DFT results

Hg2AgBS4 in Pmn21
functional: r2SCAN
Vzz(Ag): 4.13 ×10²¹ V/m²
(Vxx − Vyy)/Vzz at the Ag site: 0.33
(Vxx − Vyy)/Vzz at the B site: 0.96

Mn3Na2Cl8 in R-3m
functional: r2SCAN+U
Vzz(Na): -0.48 ×10²¹ V/m²
(Vxx − Vyy)/Vzz at the Na site: 0.00
unsigned quadrupole coupling constant (QCC) of Na: 1.20 MHz
highest nuclear quadrupole resonance frequency of sodium: 0.600 MHz
Vzz(Mn): 0.98 ×10²¹ V/m²
(Vxx − Vyy)/Vzz at the Mn site: 0.64

VSnKSe4 in Pm
functional: r2SCAN+rVV10
Vzz(V): -9.38 ×10²¹ V/m²
(Vxx − Vyy)/Vzz at the V site: 0.19
unsigned quadrupole coupling constant (QCC) of V: 11.8 MHz
highest nuclear quadrupole resonance frequency of vanadium: 2.52 MHz

YPd2Bi in Pmmn
functional: r2SCAN
Vzz(Bi): -29.9 ×10²¹ V/m²
(Vxx − Vyy)/Vzz at the Bi site: 0.13
unsigned quadrupole coupling constant (QCC) of Bi: 305 MHz
highest nuclear quadrupole resonance frequency of bismuth: 50.8 MHz